DFT results

- As4BIn4P in Imm2, no. 44: SevenNet-0 (machine-learned potential) cell volume V 496.1 Å³, number of formula units Z 2, volume per atom 24.81 Å³
- Cl6Na3Sc in R3, no. 146: r²SCAN unit cell volume (hexagonal axes, 30 atoms) 737.5 Å³, volume per atom 24.58 Å³
- PtSSn in Pmn2_1, no. 31: r²SCANh cell volume 119.9 Å³, number of atoms in the cell 6
- F6NiRb2 in Fm-3m, no. 225: PET-OMat-S+D3(BJ) (machine-learned potential) unit cell volume 605.3 Å³, number of atoms in the cell 36
- AsSb2Sn3 in I4/mmm, no. 139: r²SCAN+rVV10 volume of the unit cell (Z = 2) 322.2 Å³
- C2SnTi6Tl in Fm-3m, no. 225: HSEsol unit cell volume (40 atoms) 584.1 Å³, volume per atom 14.60 Å³
- IrPb4Rh in P4/mmm, no. 123: r²SCAN unit-cell volume 145.7 Å³, number of formula units Z 1
- AsCo3P2Sc6 in C2, no. 5: r²SCAN+rVV10 conventional cell volume (Z = 2) 398.2 Å³
- FeK2S4V in P4_222, no. 93: r²SCAN unit cell volume 389.9 Å³, number of atoms in the cell 16, volume per atom 24.37 Å³
- Ce3In3NiPt2 in P-62m, no. 189: r²SCAN unit cell volume (Z = 1) 202.8 Å³, volume per atom 22.53 Å³
- NiPt3V6 in Amm2, no. 38: PET-OMat-S (machine-learned potential) unit cell volume (Z = 2) 274.8 Å³, volume per atom 13.74 Å³
- GaInTe2 in R-3m, no. 166: PET-MAD-S 1.6 (machine-learned potential) unit cell volume (hexagonal axes) 332.8 Å³, number of formula units Z 3